r2SCAN+U run on Fe₂Mg₃Si₃O₁₂ garnet finished: volume of the unit cell = 1589 Å³, number of formula units Z = 8
PBEsol run on ZrHfTl₂S₄Cl₂ in Pm finished: volume of the unit cell = 256.4 Å³, number of formula units Z = 1
LDA run on KCsF₂ in P4/mmm finished: volume of the unit cell = 85.47 Å³, number of formula units Z = 1
PBEsol run on TiPbSr₂O₆ in P4/mmm finished: volume of the unit cell (Z = 1) = 134.9 Å³
PBE run on α-PbO2-type GeO2 in Pbcn finished: volume of the unit cell (Z = 4) = 114.6 Å³
PBEsol run on Mg₂SrSb₂ in P3̄m1 finished: volume of the unit cell (Z = 1) = 148.5 Å³
r2SCAN+rVV10 run on MoGe3P5 in P-3 finished: volume of the unit cell (72 atoms) = 1431 Å³, volume per atom = 19.87 Å³
HSE06+D3 run on ScLiP₂S₆ in P3̄1c finished: volume of the unit cell (Z = 2) = 392.0 Å³, volume per atom = 19.60 Å³